{"formula": "Ir2AlSb3Te2", "sg": "Pc", "xc": "r²SCAN", "volume of the conventional unit cell (Z = 4) [Å³]": 793.9, "volume per atom [Å³]": 24.81}
{"formula": "Ca4PSbO", "sg": "I4mm", "xc": "MACE-MPA-0 (machine-learned potential)", "volume of the conventional unit cell (14 atoms) [Å³]": 343.2, "volume per atom [Å³]": 24.51}
{"formula": "Cs6MgBr8", "sg": "Fm-3m", "xc": "r2SCAN+rVV10", "volume of the conventional unit cell (Z = 4) [Å³]": 2816, "volume per atom [Å³]": 46.93}
{"formula": "HfCu", "sg": "P4/nmm", "xc": "GGA-PBEsol", "volume of the conventional unit cell (4 atoms) [Å³]": 65.33, "volume per atom [Å³]": 16.33}
{"formula": "MgCdSb4", "sg": "P2_1", "xc": "r2SCAN+rVV10", "volume of the conventional unit cell [Å³]": 426.0, "number of formula units Z": 2}
{"formula": "MoIrNi", "sg": "P2_1/m", "xc": "vdW-DF-C09", "volume of the conventional unit cell [Å³]": 79.70, "number of atoms in the cell": 6}
{"formula": "Cr2SnO6", "sg": "Aea2", "xc": "PBE+U", "volume of the conventional unit cell [Å³]": 363.2, "number of atoms in the cell": 36}
{"formula": "Hf3Sn", "sg": "P6_3/mmc", "xc": "GGA-PBEsol", "volume of the conventional unit cell (8 atoms) [Å³]": 167.4}